PET-OMat-S (machine-learned potential) gives Li<sub>2</sub>TaNbS<sub>6</sub> (R3, #146) a conventional cell volume (hexagonal axes) of 591.4 Å³ and a number of formula units Z of 3.
LDA gives monoclinic Bi4SOSe2Cl4 (Cm) a conventional cell volume of 605.8 Å³ and a number of atoms in the cell of 24.
HSE06 gives HfPt<sub>6</sub>Ga (P4/mmm, #123) a conventional cell volume (8 atoms) of 123.6 Å³.
mBEEF predicts that tetragonal SrZrO<sub>3</sub> (I4/mcm, #140) has a conventional cell volume (20 atoms) of 280.4 Å³.
r²SCAN gives Mg2ZnO3 (C2/c) a conventional cell volume (Z = 4) of 226.5 Å³.
PET-OMat-S (machine-learned potential) gives TaRuCoGa (F-43m, #216) a conventional cell volume of 226.8 Å³ and a number of atoms in the cell of 16.
PBE predicts that B2 TiRu (Pm-3m, #221) has a conventional cell volume of 29.41 Å³ and a number of atoms in the cell of 2.
r²SCAN predicts that MnPd<sub>3</sub>S<sub>4</sub> (P-43n, #218) has a conventional cell volume (Z = 2) of 281.6 Å³ and a volume per atom of 17.60 Å³.
PBE gives alpha-Sn a conventional cell volume of 295.1 Å³ and a number of atoms in the cell of 8.
r²SCAN gives Ag<sub>3</sub>Cu<sub>4</sub> (I4/mmm, #139) a conventional cell volume (Z = 2) of 196.1 Å³.
r²SCAN gives Fe<sub>8</sub>NiRh<sub>7</sub> (Pm-3m, #221) a conventional cell volume (16 atoms) of 211.4 Å³ and a volume per atom of 13.21 Å³.
r²SCAN+U predicts that Cs<sub>4</sub>BiCu<sub>6</sub>SbF<sub>22</sub> (Pm, #6) has a conventional cell volume (34 atoms) of 569.2 Å³.